First-principles data

1. Li<sub>4</sub>UZrN<sub>4</sub> (space group P2/m, monoclinic): DFT (r2SCAN) volume of the conventional unit cell 108.8 Å³, number of formula units Z 1, volume per atom 10.88 Å³
2. BaTiO<sub>2</sub>F (space group P4/mmm, tetragonal): DFT-PBE volume of the conventional unit cell 69.05 Å³, number of atoms in the cell 5